Calculated properties

BiCu₃InPd (P6̄m2) was studied in MACE-MPA-0 (machine-learned potential), where its unit cell volume (6 atoms) equals 105.2 Å³ and its volume per atom equals 17.53 Å³.
MnFe2Co2 (C2/m) was studied in MEAM (force field) (remark: doubtful: it relaxed to a cell whose proportions differ from the given one's by over 8%), where its unit cell volume equals 115.3 Å³, its number of formula units Z equals 2 and its volume per atom equals 11.53 Å³.
tetragonal LiO₂Y (I4₁/amd) was studied in r2SCAN+U, where its unit cell volume equals 204.3 Å³ and its number of formula units Z equals 4.
Within r2SCAN+rVV10, CrC16S7F48 (Cm) is found to have a unit cell volume of 1886 Å³ and a number of formula units Z of 2.